Calculations on C6H14Cl2N2O2Pt [Pc] with HSE06 hybrid DFT yield a calculated least direct gap of 4.44 eV, a calculated band gap with spin-orbit coupling of 4.15 eV and a calculated least direct gap with spin-orbit coupling of 4.20 eV.
Calculations on Ba₂RhO₅ [Pnma, no. 62] with HSE06 hybrid DFT yield a calculated least direct gap of 1.64 eV.
With HSE06 hybrid DFT, we obtain for C₂₃H₁₆O [P1̄, no. 2] a calculated least direct gap of 3.27 eV and a calculated band gap with spin-orbit coupling of 3.25 eV.
Calculations on Rb₃Nb₂AsSe₁₁ [Cc, no. 9] (geometry from r2SCAN plus rVV10 nonlocal correlation) with HSE06 hybrid DFT yield a calculated least direct gap of 2.02 eV.
With r²SCAN+rVV10, we obtain for In₂CrZr₂Se₆ [C2/m, no. 12] a calculated least direct gap of 0.21 eV.
With HSE06 hybrid DFT, we obtain for Ba₂ScO₃Br [P4/nmm, no. 129] a calculated least direct gap of 5.21 eV and a calculated band gap with spin-orbit coupling of 5.00 eV.
With HSE06 hybrid DFT, we obtain for BaFeF₅ [C2/c, no. 15] a calculated least direct gap of 4.92 eV.
With HSE06 hybrid DFT, we obtain for C₉H₃N₃ [C2/c, no. 15] a calculated least direct gap of 4.11 eV and a calculated band gap with spin-orbit coupling of 4.11 eV.
With r²SCAN+rVV10, we obtain for PtTeCl2 [P-1] a calculated least direct gap of 1.32 eV and a calculated band gap with spin-orbit coupling of 1.26 eV.
With HSE06 hybrid DFT, we obtain for C₁₃H₁₁ClF₂N₂O₃ [P1̄, no. 2] a calculated least direct gap of 3.58 eV and a calculated band gap with spin-orbit coupling of 3.57 eV.
Calculations on K3Nb2AsSe11 [Cc] with rev-vdW-DF2 yield a calculated least direct gap of 1.15 eV.
With HSE06 hybrid DFT, we obtain for C8H16N4O5 [P21] a calculated least direct gap of 5.68 eV and a calculated band gap with spin-orbit coupling of 5.68 eV.
With HSE06 hybrid DFT, we obtain for SrWON2 [Cc] a calculated least direct gap of 1.66 eV.
Calculations on Zn₃(PO₄)₂ [Fdd2, no. 43] with HSE06 hybrid DFT yield a calculated least direct gap of 5.60 eV.
With HSE06 hybrid DFT, we obtain for (H₃O)VF₆ [P1̄, no. 2] a calculated least direct gap of 5.04 eV and a calculated band gap with spin-orbit coupling of 5.03 eV.
With HSE06 hybrid DFT, we obtain for betaII-Li₂MnSiO₄ a calculated least direct gap of 4.95 eV.
With r2SCAN meta-GGA, we obtain for Ba2CuF6 [C2/m] a calculated least direct gap of 1.19 eV.
With r²SCAN+rVV10, we obtain for CsUTe₆ [Pnma, no. 62] a calculated least direct gap of 0.07 eV and a calculated band gap with spin-orbit coupling of 0.00 eV.
With HSE06 hybrid DFT, we obtain for FeSn₂(BO₃)₂ [C2/m, no. 12] a calculated least direct gap of 1.96 eV and a calculated band gap with spin-orbit coupling of 1.89 eV.
In experiments on Zn2GeO4 (R-3), the band gap is 4.9 eV (300 K). With HSE06 hybrid DFT, we obtain for Zn2GeO4 [R-3] a calculated least direct gap of 4.06 eV.
Calculations on Cd₂ZrF₈ [I4̄2m, no. 121] with HSE06 hybrid DFT yield a calculated least direct gap of 7.34 eV and a calculated band gap with spin-orbit coupling of 6.85 eV.
In the lab, InBr2 (Pnna) shows a density of 4.22 g/cm³ (orthorhombic, 298 K). Calculations on InBr2 [Pnna] with HSE06+D3 yield a calculated least direct gap of 3.20 eV, a density of 4.27 g/cm³ and an energy above competing phases of 18 meV/atom.
Calculations on CuCrF₅ [C2/c, no. 15] with HSE06 hybrid DFT yield a calculated least direct gap of 3.77 eV.
Calculations on GdRhTiO₅ [Pbam, no. 55] with r²SCAN+U yield a calculated least direct gap of 1.52 eV.